First-principles data

compound	space group	theory	Drude plasma frequency calculated with r2SCAN [eV]	electrical resistivity of a square nanowire 8 nm wide at 300 K (r2SCAN) [μΩ cm]	ρph(77 K) from Ziman's formula with r2SCAN [μΩ cm]	Drude relaxation time at 300 K (r2SCAN) [fs]	phonon-limited temperature coefficient of resistivity α (300 K) [% per K]	resistivity anisotropy ρ_max/ρ_min (r2SCAN)
Re2PrSi2	#74	DFT (r2SCAN)	2.60	48.0	5.82	17.5	0.376	6.63